[DFT-r2SCAN] NaNi4O5 [No. 166]: formation energy per atom = -1.23 eV per atom
[DFT-r2SCAN] Ba2RhNbO6 [P63/mmc]: F_vib including zero-point energy at 50 K = 59 meV/atom, F_vib including zero-point energy at 100 K = 57 meV/atom, F_vib including zero-point energy at 200 K = 46 meV/atom, F_vib including zero-point energy at 298 K = 26 meV/atom, F_vib including zero-point energy at 600 K = -70 meV/atom, F_vib including zero-point energy at 1000 K = -255 meV/atom
[r2SCAN+rVV10] antifluorite Na2Po: volume = 34.0 Å³ per atom
[DFT-HSE06] LiBiSe2 [Fd-3m]: calculated E_g = 2.09 eV
[r2SCAN with HSE06 band edges] ZnGaAsS [R3m], C on As's site: acceptor ionization energy (0/−) = 0.04 eV, (0/−) level's depth below the conduction band minimum = 1.87 eV
[DFT-HSE06] TaNbGa2 [No. 6]: volume = 16.3 Å³ per atom
[DFT-r2SCAN] SrPdZn2In [No. 44]: Fermi-level density of states = 0.52 per eV per atom
[DFT-HSE06] Ca5MgTe6 [No. 12], Al substituting for Mg (Al_Mg): (+/0) level relative to the valence band maximum = 1.34 eV, donor ionization energy (+/0) = 1.04 eV, acceptor ionization energy (0/−) = 1.56 eV, (0/−) level's depth below the conduction band minimum = 0.82 eV